DFT results

r2SCAN meta-GGA run on BaLi₂O₂ (P-3m1) finished: unit cell volume = 68.59 Å³, number of atoms in the cell = 5
r2SCAN meta-GGA run on SrAl12O19 (P63/mmc) finished: unit cell volume = 589.4 Å³, number of formula units Z = 2
r2SCAN meta-GGA run on Lu3Al5O12 (Ia-3d) finished: unit cell volume (160 atoms) = 1685 Å³
r2SCAN meta-GGA run on AgPPtS₂ (Cmc2₁) finished: unit cell volume = 367.6 Å³, number of atoms in the cell = 20, volume per atom = 18.38 Å³
r2SCAN meta-GGA run on ordered Sc₀.₅In₀.₅N (P3m1) finished: unit cell volume = 119.5 Å³, number of atoms in the cell = 8
vdW-DF2 run on Ag₂In₃ (P-3m1) finished: unit cell volume (Z = 1) = 145.9 Å³
BLYP run on NiS (Fm-3m) finished: unit cell volume = 114.0 Å³, number of atoms in the cell = 8
PET-OMat-S (machine-learned potential) run on MgO₄PtTi (Imma) finished: unit cell volume = 343.3 Å³, number of atoms in the cell = 28
r2SCAN+rVV10 run on C₂Ga₂N₄O (P4₂/mnm) finished: unit cell volume = 250.4 Å³, number of formula units Z = 2
DFT (PBEsol) run on ordered GaTe₀.₅S₀.₅ (P4/mmm) finished: unit cell volume (4 atoms) = 84.94 Å³, volume per atom = 21.23 Å³
r2SCAN meta-GGA run on LaCu (Pm-3m) finished: unit cell volume = 48.52 Å³, number of atoms in the cell = 2
DFT (PBEsol) run on AlCa₂Pd₂ (Fdd2) finished: unit cell volume = 856.6 Å³, number of atoms in the cell = 40
r2SCAN meta-GGA run on MnN₂Ti₄ (Cmcm) finished: unit cell volume = 335.7 Å³, number of atoms in the cell = 28
r2SCAN meta-GGA run on fluorite-type platinum dialuminide (Fm-3m) finished: unit cell volume (Z = 4) = 205.8 Å³
DFT (PBEsol) run on antiperovskite InNSc₃ finished: unit cell volume (Z = 1) = 86.03 Å³
r2SCAN+rVV10 run on CoNiMn2 (P-6m2) (remark: doubtful: the run may have ended in a false, metastable or unconverged electronic or spin state) finished: unit cell volume = 81.11 Å³, number of formula units Z = 2, volume per atom = 10.14 Å³